First-principles data

- pyrite-type SiO2 (space group Pa-3): AM05 theoretical energy band gap 4.45 eV; vs experiment: SiO2 (phase not stated): band gap 8.8 eV (approximate value)
- Pt₆VTa (space group Cmmm), (001) biaxial strain, ε = +2.4%: DFT (PBEsol) theoretical energy band gap 0.00 eV